| Formula | Space group | Method | Distance between the nearest hafnium and palladium atoms [Å] | Distance between the nearest scandium and palladium atoms [Å] | Distance between the nearest scandium and platinum atoms [Å] |
|---|---|---|---|---|---|
| HfPdPtSc | #216 | DFT (r2SCAN) | 2.86 | 2.86 | 2.86 |